Crystal  Symmetry  System  Theory  Remark  Result
In$_3$Zr$_2$Mg$_3$  Pmmm, No. 47  -  r2SCAN  -  Fermi-level DOS projected onto Zr 4d orbitals (per eV per Zr atom) 1.01; Fermi-level DOS projected onto In 5s orbitals (per eV per In atom) 0.011; Fermi-level DOS projected onto In 5p orbitals (per eV per In atom) 0.16
InAg$_2$Sr$_2$  P4/mbm, No. 127  -  r2SCAN  -  energy width ΔE of the hyperbolic window 0.00 eV; average imaginary part of the interband relative permittivity (800–2500 nm) 26
Al$_3$La$_4$O$_{10}$  I4/mmm, No. 139  -  r2SCAN  has imaginary modes  maximum imaginary frequency in the phonon spectrum (given as negative) -150 1/cm
Ti6CN  P-31c  (2-1-12) surface  the study of adsorption in HSE06+D4 (starting from r2SCAN's structures)  on one of two sides that nearly tie  H adsorption energy (HSE06+D4) -1.63 eV
CdCu$_2$AuSc$_4$  R$\bar{3}$m, No. 166  -  HSE06  -  DOS near E$_F$ (about ±0.4 eV) 0.540 states/eV per atom
NaPd3Ge2  Imma  -  r2SCAN  -  Drude plasma frequency 2.84 eV; square root of the mean-square Fermi velocity 5.32 ×10⁵ m/s; ρλ 34.8 ×10⁻¹⁶ Ω m²; minimum plasma energy ħω_p 2.72 eV; max. plasma freq. 3.04 eV; ρ × λ (best axis) 33.8 ×10⁻¹⁶ Ω m²
ZnHgSiS$_4$  I$\bar{4}$, No. 82  -  r2SCAN  -  enthalpy of formation -0.7 eV atom⁻¹
CoCr$_8$  I4/mmm, No. 139  uniaxially strained by -2.4% along [100]  PBEsol  -  unit-cell parameter c 2.836 Å; ρ 7.971 g/cc; mean NN distance 2.410 Å; shortest Cr–neighbor distance in the first coordination shell 2.395 Å; distance from Cr to its farthest first-shell neighbor 2.445 Å; mean transverse normal strain 0.704 %